Calculated properties

* Hf2ZnNi3Al2 in P3m1: MACE-MPA-0 (machine-learned potential) elastic modulus C44 71.04 GPa, polycrystalline Poisson's ratio ν (Hill average) 0.277, vL (polycrystal) 5.238 km s⁻¹, isotropic aggregate VS 2.911 km s⁻¹, Debye temperature (elastic) 391.7 K
* a-Al0.56Lu0.33Si0.11O1.56: r2SCAN+rVV10 (remark: a learned potential made the glass) vibrational specific heat (harmonic, T = 100 K) 0.163 J g⁻¹ K⁻¹, vibrational specific heat (harmonic, T = 150 K) 0.252 J g⁻¹ K⁻¹, vibrational specific heat (harmonic, T = 200 K) 0.327 J g⁻¹ K⁻¹, vibrational specific heat (harmonic, T = 250 K) 0.387 J g⁻¹ K⁻¹, vibrational specific heat (harmonic, T = 300 K) 0.434 J g⁻¹ K⁻¹, vibrational specific heat (harmonic, T = 400 K) 0.499 J g⁻¹ K⁻¹